DFT (r2SCAN) predicts that Au5As (Amm2) has a unit-cell volume of 214.1 Å³ and a number of atoms in the cell of 12.
DFT (r2SCAN) gives NiAuB (Cmcm) a unit cell volume (Z = 4) of 134.8 Å³ and a volume per atom of 11.23 Å³.
SG4 gives Rb$_{3}$TeH (Pm$\bar{3}$m) a unit-cell volume (Z = 1) of 171.7 Å³ and a volume per atom of 34.34 Å³.
DFT (r2SCAN) predicts that Rh40Be19Si21 (P4/mmm) has a volume of the conventional unit cell of 928.0 Å³ and a number of formula units Z of 1.
DFT (r2SCAN) gives La5Ag4In (P4/mmm) a volume of the unit cell (10 atoms) of 284.2 Å³.
r2SCAN+rVV10 gives (H3O)(HF)F (P21/c) a conventional cell volume (28 atoms) of 212.0 Å³ and a volume per atom of 7.570 Å³.
MS1 gives ordered Ga$_{0.8}$Al$_{0.2}$As$_{0.6}$Sb$_{0.4}$ (R3m) a volume of the unit cell (hexagonal axes, 30 atoms) of 764.1 Å³ and a volume per atom of 25.47 Å³.
DFT (r2SCAN) gives L12 Ni3Sn (Pm-3m) a cell volume V (4 atoms) of 50.17 Å³.
hybrid DFT (HSE06) gives AuRh$_{7}$ (Fm$\bar{3}$m) a conventional cell volume of 447.4 Å³, a number of atoms in the cell of 32 and a volume per atom of 13.98 Å³.
DFT (PBE) predicts that HgZnSe2 (P3m1) has a volume of the conventional unit cell of 542.0 Å³ and a number of formula units Z of 5.
hybrid DFT (HSE06) gives BiAl(BO3)2 (C2) a cell volume V (20 atoms) of 288.4 Å³.
DFT (PBE) predicts that Cd2SSe (P3m1) has a unit cell volume (4 atoms) of 110.8 Å³.